HSE06 run on AgF₆SbSe₂(100) surface [C2/c, #15], outermost layer Se, subsurface F, from the bulk band edges finished: CBM depth below vacuum = 3.7 eV
HSE06 run on Mg₂PbS₃, (112̄0) slab, about 8 Å thick, orientation given in the ordered crystal's axes, with mercury in place of the outermost lead finished: CBM depth below vacuum = 4.8 eV
LDA run on Ag₂GeHgSe₃Te(010) surface [Cm, #8], 4.2 Å thick finished: CBM depth below vacuum = 4.2 eV
r²SCAN run on Cu4In3AlSe8 [P1], (01-5) surface, ending in Cu4In3AlSe6 over 2 Se, from the bulk band edges finished: CBM depth below vacuum = 4.8 eV
r²SCAN run on N-wollastonite (NO₂SiY) [C2/c, #15], (110) slab, outermost layer N, subsurface Si, from the bulk band edges finished: CBM depth below vacuum = 1.2 eV
r²SCAN run on Li₄O₅U(101) surface [I4/m, #87], outermost layer Li, subsurface O, from the bulk band edges finished: CBM depth below vacuum = 2.9 eV
HSE06 run on Ag₂C₂CaO₆(0001) surface [R3̄, #148], outermost layer Ag, subsurface CO₃, from the bulk band edges finished: CBM depth below vacuum = 3.4 eV